MnReTaB2 [P4/mbm, tetragonal] | r²SCAN | unit cell volume (Z = 4): 216.2 Å³ | volume per atom: 10.81 Å³
Ca4NBr5 [C2/m, monoclinic] | r2SCAN+rVV10 | unit cell volume (20 atoms): 525.4 Å³ | volume per atom: 26.27 Å³
vacancy-ordered double perovskite rubidium hexabromostannate(IV) [Fm-3m, cubic] | GGA-PBE | unit cell volume: 1331 Å³ | number of formula units Z: 4
CoPd3K4F12 [P-1, triclinic] | PBE+U | unit cell volume: 308.6 Å³ | number of formula units Z: 1
Ag3Sr [R-3m, rhombohedral] | GGA-PBEsol | unit cell volume (hexagonal axes, 12 atoms): 289.6 Å³ | volume per atom: 24.13 Å³
Ir5Si3 [Cmcm, orthorhombic] | r²SCAN | unit cell volume (32 atoms): 449.0 Å³ | volume per atom: 14.03 Å³
Au7Cu11Si2 [C2/m, monoclinic] | r²SCAN | unit cell volume: 1098 Å³ | number of formula units Z: 4
HoRh3As2 [C2/m] | r²SCAN | unit cell volume: 596.2 Å³ | number of formula units Z: 6
AlPd3 [R-3m, rhombohedral] | HSE | unit cell volume (hexagonal axes, Z = 3): 174.3 Å³
Nb2MoN3 [P-62m, hexagonal] | PET-OMAD-S (machine-learned potential) | unit cell volume (Z = 2): 122.6 Å³
WFe5Ba5RbO16 [P63mc, hexagonal] | r²SCAN | unit cell volume: 833.8 Å³ | number of formula units Z: 2
ordered Ag2HgSnSe0.5S3.5 [P1, triclinic] | SevenNet-0 (machine-learned potential) | unit cell volume (16 atoms): 416.9 Å³
BiMgBaH [P3m1, trigonal] | GGA-PBEsol | unit cell volume (4 atoms): 102.0 Å³
NbAlPb2O6 [P4/mmm, tetragonal] | MACE-MPA-0 (machine-learned potential) | unit cell volume: 128.1 Å³ | number of formula units Z: 1 | volume per atom: 12.81 Å³
ZrBa2Li2S5 [C2/m, monoclinic] | WC | unit cell volume: 457.6 Å³ | number of formula units Z: 2
BiCsH [C2/m, monoclinic] | r²SCAN | unit cell volume (Z = 4): 449.4 Å³
TiTa3Si2C6 [P3m1] | r²SCAN | unit cell volume: 152.8 Å³ | number of formula units Z: 1 | volume per atom: 12.74 Å³
ordered Mg0.5Zn0.5SnO3 [Cm, monoclinic] | PET-OMat-S (machine-learned potential) | unit cell volume: 288.5 Å³ | number of atoms in the cell: 20
TiZrSi2 [Cmmm, orthorhombic] | vdW-DF-cx | unit cell volume: 129.5 Å³ | number of formula units Z: 2
Cs2MoBr6 [I4/mmm] | r2SCAN+rVV10 | unit cell volume: 603.5 Å³ | number of atoms in the cell: 18
ZnLi2Br2I2 [P1, triclinic] | GGA-PBEsol | unit cell volume: 210.1 Å³ | number of atoms in the cell: 7 | volume per atom: 30.02 Å³
SnZn5CaLi5 [Cm, monoclinic] | GGA-PBEsol | unit cell volume: 407.2 Å³ | number of atoms in the cell: 24
Nb2NiBi [P21/m] | HSEsol+SOC | unit cell volume: 139.9 Å³ | number of formula units Z: 2
Ga3PAsSb [C2221, orthorhombic] | optB88-vdW | unit cell volume: 599.3 Å³ | number of atoms in the cell: 24
1T-hafnium(IV) selenide [P-3m1, trigonal] | rev-vdW-DF2 | unit cell volume: 75.76 Å³ | number of atoms in the cell: 3 | volume per atom: 25.25 Å³
SrNbP2O8 [C2/m] | HISS | unit cell volume (24 atoms): 327.0 Å³
BiMnO5As [P-1, triclinic] | r2SCAN+U | unit cell volume: 222.6 Å³ | number of atoms in the cell: 16 | volume per atom: 13.91 Å³
Ag3W5 [Immm, orthorhombic] | SevenNet-l3i5 (machine-learned potential) (remark: doubtful: it relaxed to a cell whose proportions differ from the given one's by over 8%) | unit cell volume: 268.6 Å³ | number of atoms in the cell: 16 | volume per atom: 16.79 Å³
NaTl-type ZnLi [Fd-3m, cubic] | RPBE | unit cell volume: 246.5 Å³ | number of atoms in the cell: 16 | volume per atom: 15.41 Å³
ordered PbSi0.5Ge1.5 [P3m1, trigonal] | DFT-LDA | unit cell volume (6 atoms): 162.2 Å³ | volume per atom: 27.03 Å³
TiAs2O7 [C2/c] | r²SCAN | unit cell volume: 505.2 Å³ | number of formula units Z: 4 | volume per atom: 12.63 Å³
Zn3Mg3TeS2Se3 [P31m, trigonal] | GGA-PBE | unit cell volume: 299.8 Å³ | number of atoms in the cell: 12 | volume per atom: 24.98 Å³